| Compound | Symmetry | Case | Method | Remark | Magnetic moment per atom [μB per atom] |
|---|---|---|---|---|---|
| tetragonal Ba2InO4 | I4/mmm | - | DFT (r2SCAN) | - | 0.14 |
| rhombohedral CCrNNb | R3m | (11-20)-oriented surface, 9.2-Å-thick slab | DFT (PBEsol) | - | 0.12 |
| Co2Pt | - | thin film exposing the (110) face, roughly 7 Å in thickness, corresponding to a {100} face of the cubic parent | hybrid DFT (HSE06) | doubtful: the cells may be in different spin or electronic states, so their differences needn't come from the stated change | 1.54 |
| cubic CrGaGe3Ru8Ti3 | Pm-3m | - | DFT (r2SCAN) | - | 0.00 |
| cubic PtY4Zn | F-43m | - | DFT (r2SCAN) | - | 0.00 |
| AgCuHgSiSe4 | Pc | - | r2SCAN+rVV10 | - | 0.00 |
| hexagonal AsCr2 | P-62m | - | DFT (r2SCAN) | - | 0.27 |
| DyCr4Al8 | I4/mmm | - | DFT (LDA) | 4f moments left out | 0.00 |